First-principles data

Task: estimate the SevenNet-0 (machine-learned potential) result for TlGaAlSb$_3$ (space group Imm2, #44).
Answer: unit cell volume (Z = 2) 397.4 Å³ and volume per atom 33.12 Å³

Task: estimate the r2SCAN+rVV10 result for Ag$_5$Au$_3$Hg$_4$P$_8$ (space group Pmm2, #25).
Answer: cell volume (20 atoms) 421.4 Å³

Task: estimate the GGA-PBEsol result for Mg$_3$ZnSe$_4$ (space group I-42m, #121).
Answer: volume of the conventional unit cell (16 atoms) 402.8 Å³

Q: What does r2SCAN+rVV10 give for orthorhombic barium tin tetrafluoride (BaSnF4) (space group Amm2, no. 38)?
A: The volume of the unit cell (12 atoms) is 223.9 Å³ and the volume per atom is 18.66 Å³.

Task: estimate the GGA-PBEsol result for AgTi$_4$ (space group R-3m, #166).
Answer: unit-cell volume (hexagonal axes) 250.2 Å³ and number of formula units Z 3

Q: What does r²SCAN give for CeZrAs2 (space group R-3m)?
A: The unit cell volume (hexagonal axes, Z = 3) is 283.3 Å³ and the volume per atom is 23.61 Å³.

Task: estimate the r²SCAN result for NbCrC (space group P4/nmm).
Answer: volume of the unit cell 72.48 Å³, number of formula units Z 2 and volume per atom 12.08 Å³

Q: What does r²SCAN give for Al$_2$AsSb (space group P-4m2, #115)?
A: The cell volume is 104.2 Å³, the number of formula units Z is 1 and the volume per atom is 26.05 Å³.

Task: estimate the GGA-PBE result for CoRh (space group P-6m2, #187).
Answer: unit-cell volume (Z = 1) 25.73 Å³

Task: estimate the MACE-MPA-0 (machine-learned potential) result for CdSnGeZnO$_4$ (space group Pm, #6).
Answer: unit cell volume 129.7 Å³ and number of formula units Z 1

Q: What does r2SCAN+rVV10 give for LiLuTe$_2$ (space group I4$_1$/amd, #141)?
A: The volume of the conventional unit cell is 441.4 Å³, the number of formula units Z is 4 and the volume per atom is 27.59 Å³.

Q: What does GGA-PBE give for Ba$_6$Nb$_2$O$_{11}$ (space group P1, #1)?
A: The unit cell volume is 355.1 Å³ and the number of formula units Z is 1.